{"formula": "ZrSnSiO6", "sg": "Cccm", "xc": "r2SCAN+rVV10", "total magnetic moment [μB per formula unit]": 0.00}
{"formula": "Cr3C2", "sg": "Cmcm", "xc": "PBEsol", "total magnetic moment [μB per formula unit]": 0.00}
{"formula": "gamma-ZrH", "xc": "r²SCAN", "total magnetic moment [μB per formula unit]": 0.00}
{"formula": "KMnFeAs2", "sg": "Cmme", "xc": "LDA", "remark": "another spin order may be lower", "total magnetic moment [μB per formula unit]": 2.58}
{"formula": "Sc3MgAg4", "sg": "Im-3m", "xc": "r²SCAN", "total magnetic moment [μB per formula unit]": 0.00}
{"formula": "CuMnS2", "sg": "I-42d", "xc": "r²SCAN", "total magnetic moment [μB per formula unit]": 4.0}
{"formula": "Ti5N6", "sg": "Cmme", "xc": "PBEsol", "total magnetic moment [μB per formula unit]": 0.00}
{"formula": "LaMnO3", "sg": "R-3c", "xc": "r²SCAN", "total magnetic moment [μB per formula unit]": 4.0}
{"formula": "K2NiCu4F2", "sg": "P4/nmm", "xc": "r²SCAN", "remark": "the magnetic order is undecided", "total magnetic moment [μB per formula unit]": 0.05}
{"formula": "CaZrSe3", "sg": "Pnma", "xc": "r²SCAN", "total magnetic moment [μB per formula unit]": 0.00}
{"formula": "Co4Ge3As", "sg": "P-1", "xc": "r²SCAN", "total magnetic moment [μB per formula unit]": 0.00}
{"formula": "TaNb2VO8", "sg": "C222", "xc": "LAK", "remark": "another spin order may be lower", "total magnetic moment [μB per formula unit]": 2.40}
{"formula": "Sc2MnSi3", "sg": "P63/mmc", "xc": "r²SCAN", "total magnetic moment [μB per formula unit]": 0.68}
{"formula": "Hf2Mn3Ir", "sg": "R-3m", "xc": "PBEsol", "remark": "not the ground state", "total magnetic moment [μB per formula unit]": 1.94}
{"formula": "B2O3", "sg": "I213", "xc": "r²SCAN", "total magnetic moment [μB per formula unit]": 0.00}
{"formula": "CrW3S8", "sg": "P-6m2", "xc": "r2SCAN+rVV10", "total magnetic moment [μB per formula unit]": 0.00}
{"formula": "La2RuMnSi2", "sg": "P-4m2", "xc": "PBE", "remark": "another spin order may be lower", "total magnetic moment [μB per formula unit]": 2.15}
{"formula": "spinel Na2WO4", "xc": "r2SCANh", "total magnetic moment [μB per formula unit]": 0.00}
{"formula": "Tl2MnF4", "sg": "I4/mmm", "xc": "PBEsol+U", "remark": "other calculations of this phase find no net moment", "total magnetic moment [μB per formula unit]": 5.00}
{"formula": "Co3Cu3Sn2", "sg": "R3m", "xc": "LDA", "remark": "another spin order may be lower", "total magnetic moment [μB per formula unit]": 3.01}
{"formula": "Sr2Ge2Si", "sg": "Pmmn", "xc": "r²SCAN", "total magnetic moment [μB per formula unit]": 0.00}
{"formula": "NaMn2Sb3O6", "sg": "C2/m", "xc": "r2SCAN+U", "total magnetic moment [μB per formula unit]": 0.00}
{"formula": "Ge3Te2Cl6", "sg": "P21/c", "xc": "r2SCAN+rVV10", "total magnetic moment [μB per formula unit]": 0.00}
{"formula": "CuMgMn4Ge2O12", "sg": "P1", "xc": "r²SCAN", "remark": "the magnetic order is undecided", "total magnetic moment [μB per formula unit]": 0.00}